Compound	Symmetry	Method	Refractive index at 589 nm (across c)	Refractive index at 589 nm (along c)
AlLiTe₂	I-42d, no. 122	r²SCAN+rVV10 shifted to the HSE06 gap	2.55	2.57